Simulation summary

[r2SCAN+rVV10] K2WSe4 (space group Pnma, #62): electron effective mass = 0.91 m_e
[r2SCAN+rVV10] K3LaCe2Se6 (space group C2/m, #12): electron effective mass = 18.00 m_e
[r2SCAN+rVV10] SrH2Cl2 (space group C2/m, #12): electron effective mass = 1.40 m_e
[r2SCAN] K3CdPu2O9 (space group P-3m1, #164): electron effective mass = 5.50 m_e
[TASK] Sr3CaO4 (space group Pm-3m, #221): electron effective mass = 0.56 m_e
[r2SCAN] half-Heusler TiNiPb (space group F-43m): electron effective mass = 0.86 m_e
[PBEsol] Ag2Ga2SeSTe2 (space group C2, #5): electron effective mass = 0.07 m_e
[HSE06] LiTiRhGe (space group F-43m) (remark: doubtful): electron effective mass = 0.82 m_e
[r2SCAN+rVV10] Cs2Sc2PaS6 (space group C2/m, #12): electron effective mass = 1.30 m_e
[r2SCAN] PtAuF6 (space group P-1, #2): electron effective mass = 6.60 m_e
[r2SCAN+U] K2MnSnF6 (space group R-3, #148): electron effective mass = 1.30 m_e
[r2SCAN+D3(BJ)] TiN2O6F2 (space group P-3m1): electron effective mass = 0.96 m_e
[AM05] MgAl2GeN4 (space group I-42m): electron effective mass = 0.31 m_e
[HSE06] CsRbCa2As2 (space group P4mm, #99): electron effective mass = 0.23 m_e
[vdW-DF3-opt1] Mg2PdO4 (space group Cmmm, #65) (remark: doubtful): electron effective mass = 0.72 m_e
[r2SCAN] KAlF2Cl2 (space group P4/mmm, #123): electron effective mass = 0.43 m_e
[r2SCAN+rVV10] Tl3Sc3NpSe8 (space group R-3m, #166): electron effective mass = 4.20 m_e
[r2SCAN] BaSrNb4O12 (space group P4/mmm): electron effective mass = 0.45 m_e
[vdW-DF-C09] CrFCl2 (space group Immm) (remark: doubtful): electron effective mass = 0.96 m_e
[PBEsol] chalcopyrite AgGaS2 (space group I-42d, #122): electron effective mass = 0.12 m_e
[HSE06+D3(BJ)] HfPt2S3Se3 (space group Cm, #8): electron effective mass = 0.41 m_e
[HLE17] CdMg3Te4 (space group Pmm2, #25): electron effective mass = 0.22 m_e
[r2SCAN] InBNP (space group R3m, #160) (remark: doubtful: the gap is so narrow that the bands may be inverted): electron effective mass = 0.15 m_e
[r2SCAN+D3(BJ)] C6H8Br4Hg2N2 (space group P-1), on the lattice of C6H8Cl4Hg2N2: electron effective mass = 1.06 m_e
[r2SCAN] Ba2Y(BO3)2Cl (space group P2_1/m, #11): electron effective mass = 1.10 m_e
[HSE06] Na4SiGeO6 (space group Cm), 2 + 2 superlattice: electron effective mass = 0.47 m_e
[HSE06] Cs2GaScO4 (space group P2/m, #10): electron effective mass = 0.43 m_e
[PBEsol] Ti2N2O (space group I4/mmm, #139) (remark: doubtful): electron effective mass = 0.23 m_e
[r2SCAN+D3(BJ)-ATM] Rb2HOCl (space group P2_1/m, #11): electron effective mass = 0.43 m_e
[r2SCAN] CsB3H8 (space group Cmcm, #63): electron effective mass = 1.20 m_e
[r2SCAN+rVV10] SbAs (space group P2_13, #198): electron effective mass = 0.22 m_e
[optB88-vdW] Au2BrI (space group P4_2cm, #101), sheet, 1-layer slab: electron effective mass = 1.14 m_e